1. cubic SnBaO3 (Pm-3m, #221): MS2 bulk elastic modulus 144 GPa [measured: bulk modulus = 145.87 GPa (cubic, ceramic, 298 K, about 95% dense, derived from measured E and G)]